Q: What does r²SCAN give for FeY3B7 in Cmcm, orthorhombic?
A: The shear modulus G is 150 GPa, the Young's modulus (Y) is 347 GPa, the lateral contraction ratio ν is 0.16, the density is 5.30 g/cm³, the bulk modulus of elasticity is 169 GPa and the universal elastic anisotropy (A_U) is 0.05.

Q: What does r²SCAN give for Al12Fe in Im-3, cubic?
A: The shear modulus G is 68.0 GPa, the Young's modulus (Y) is 163 GPa, the lateral contraction ratio ν is 0.20, the density is 3.08 g/cm³, the bulk modulus of elasticity is 89.4 GPa and the universal elastic anisotropy (A_U) is 0.00.

Q: What does r²SCAN+rVV10 give for Sc3Te3Se in I4132, cubic?
A: The shear modulus G is 36.8 GPa, the Young's modulus (Y) is 89.5 GPa, the lateral contraction ratio ν is 0.22, the density is 5.38 g/cm³, the bulk modulus of elasticity is 52.7 GPa and the universal elastic anisotropy (A_U) is 0.20.

Q: What does r²SCAN+rVV10 give for BiCa2Sb2 in Immm, orthorhombic?
A: The shear modulus G is 21.1 GPa, the Young's modulus (Y) is 55.1 GPa, the lateral contraction ratio ν is 0.30, the density is 5.90 g/cm³, the bulk modulus of elasticity is 46.3 GPa and the universal elastic anisotropy (A_U) is 1.5.

Task: estimate the r²SCAN result for Hf3Ge in P42/n, tetragonal.
Answer: shear modulus G 68.8 GPa, Young's modulus (Y) 175 GPa, lateral contraction ratio ν 0.28, density 12.5 g/cm³, bulk modulus of elasticity 130 GPa and universal elastic anisotropy (A_U) 0.11

Task: estimate the r²SCAN result for NiAlSi in F-43m.
Answer: shear modulus G 69.6 GPa, Young's modulus (Y) 181 GPa, lateral contraction ratio ν 0.30, density 4.59 g/cm³, bulk modulus of elasticity 154 GPa and universal elastic anisotropy (A_U) 0.13

Task: estimate the r²SCAN+U result for NiSrF5 in P21/c, monoclinic.
Answer: shear modulus G 27.5 GPa, Young's modulus (Y) 68.8 GPa, lateral contraction ratio ν 0.25, density 4.50 g/cm³, bulk modulus of elasticity 43.6 GPa and universal elastic anisotropy (A_U) 1.2

Q: What does r²SCAN give for Remeika phase Sn13Co4La3?
A: The shear modulus G is 48.5 GPa, the Young's modulus (Y) is 122 GPa, the lateral contraction ratio ν is 0.26, the density is 8.14 g/cm³, the bulk modulus of elasticity is 85.4 GPa and the universal elastic anisotropy (A_U) is 0.01.

Q: What does r²SCAN give for Ca2PdAg in P4/mmm?
A: The shear modulus G is 22 GPa and the Young's modulus (Y) is 58 GPa.

Task: estimate the r²SCAN result for PtBaSi in P213, cubic.
Answer: shear modulus G 31.3 GPa, Young's modulus (Y) 83.2 GPa, lateral contraction ratio ν 0.33, density 8.04 g/cm³, bulk modulus of elasticity 80.8 GPa and universal elastic anisotropy (A_U) 0.15

Task: estimate the r²SCAN result for FeAsSe in P21, monoclinic.
Answer: shear modulus G 111 GPa, Young's modulus (Y) 260 GPa, lateral contraction ratio ν 0.18, density 7.37 g/cm³, bulk modulus of elasticity 133 GPa and universal elastic anisotropy (A_U) 0.25
When FeAsSe (arsenopyrite type, P21/c) is measured, the density is 7.24 g/cm³ (298 K, X-ray density).

Task: estimate the r²SCAN result for Cu3Pr3Sb4 in I-43d, cubic.
Answer: shear modulus G 51.5 GPa, Young's modulus (Y) 126 GPa, lateral contraction ratio ν 0.23, density 7.76 g/cm³, bulk modulus of elasticity 77.1 GPa and universal elastic anisotropy (A_U) 0.00

Q: What does r²SCAN give for GaRu8CrTi3Ge3 in Pm-3m, cubic?
A: The shear modulus G is 132 GPa and the Young's modulus (Y) is 335 GPa.

Task: estimate the r²SCAN+U result for FeBiF6 in R-3, rhombohedral.
Answer: shear modulus G 18.2 GPa, Young's modulus (Y) 39.0 GPa, lateral contraction ratio ν 0.07, density 5.17 g/cm³, bulk modulus of elasticity 11.6 GPa and universal elastic anisotropy (A_U) 6.5

Q: What does r²SCAN give for Ta3SiN4 in Pm-3m?
A: The shear modulus G is 86.2 GPa, the Young's modulus (Y) is 236 GPa, the lateral contraction ratio ν is 0.37, the density is 12.3 g/cm³, the bulk modulus of elasticity is 295 GPa and the universal elastic anisotropy (A_U) is 5.3.

Task: estimate the r²SCAN result for La2PdAu3Ga4 in P-4m2.
Answer: shear modulus G 31.1 GPa, Young's modulus (Y) 84.6 GPa, lateral contraction ratio ν 0.36, density 10.1 g/cm³, bulk modulus of elasticity 103 GPa and universal elastic anisotropy (A_U) 0.62